Calculated properties

| compound | space group | method | specific heat at 300 K [J/(g K)] |
|---|---|---|---|
| In₄As₃P | No. 215 | r²SCAN+rVV10 | 0.263 |
| MgGeO₃ ilmenite | - | r2SCAN meta-GGA | 0.615 |
| orthorhombic perovskite AlScO₃ | - | r2SCAN meta-GGA | 0.737 |
| kotoite-type Mn₃B₂O₆ | - | r²SCAN+U | 0.670 |
| In3GaP4 | P-43m | r2SCAN meta-GGA | 0.334 |
| Ir₂SrP₂ | No. 154 | r2SCAN meta-GGA | 0.210 |
| BaGe4O9 | P321 | r2SCAN meta-GGA | 0.441 |
| X1-La₂SiO₅ | - | r2SCAN meta-GGA | 0.391 |
| Al₇BN₈ | No. 8 | r2SCAN meta-GGA | 0.757 |